Calculations on monoclinic Sr$_2$Hf$_3$O$_8$ in C2/m (at 4.5 gigapascals) with DFT (r2SCAN) yield a lowest zone-center optical phonon frequency (negative if imaginary) of 88.04 cm⁻¹, a one-third of the trace of the high-frequency dielectric tensor of 3.573 and an orientationally averaged refractive index in the long-wavelength limit of 1.890.
Calculations on tetragonal Cs$_2$NbF$_4$ in I4/mmm with hybrid DFT (HSE06) yield a lowest zone-center optical phonon frequency (negative if imaginary) of 25.36 cm⁻¹.
With DFT (r2SCAN), we obtain for tetragonal InAl$_2$N$_3$ in I$\bar{4}$m2 (+1.5% axial strain in the [110] direction) a lowest zone-center optical phonon frequency (negative if imaginary) of 162.8 cm⁻¹, a mean phonon thermal conductivity κ$_{ph}$ at a temperature of 300 K of 94.34 W/(m·K), a lattice thermal conductivity κ$_⊥$ (normal to c) at 300 K of 114.7 W/(m·K) and an average lattice thermal conductivity of the isotopically pure crystal at 300 K of 94.95 W/(m·K).
Calculations on rhombohedral SrMgC$_2$O$_6$ in R$\bar{3}$ with DFT (PBEsol) yield a lowest zone-center optical phonon frequency (negative if imaginary) of 90.58 cm⁻¹, a one-third of the trace of the high-frequency dielectric tensor of 2.772, an orientationally averaged refractive index in the long-wavelength limit of 1.665 and an optical birefringence (extraordinary minus ordinary) of -0.182.
Calculations on tetragonal MoPd$_3$ in I4/mmm with DFT (r2SCAN) yield a lowest zone-center optical phonon frequency (negative if imaginary) of 139.3 cm⁻¹.
With DFT (PBEsol), we obtain for rhombohedral ordered AlAs$_{0.2}$Sb$_{0.8}$ in R3m (sheared by +2.25% between the [0001] and [11$\bar{2}$0] axes) a lowest zone-center optical phonon frequency (negative if imaginary) of 36.63 cm⁻¹.
With PET-OMat-S (machine-learned potential), we obtain for CrMn2Ni in Fm-3m (+2.4% biaxial strain in the (001) plane) a lowest zone-center optical phonon frequency (negative if imaginary) of 182.4 cm⁻¹.
Calculations on triclinic TiAuCl$_6$ in P$\bar{1}$ with rVV10 yield a lowest zone-center optical phonon frequency (negative if imaginary) of 62.30 cm⁻¹.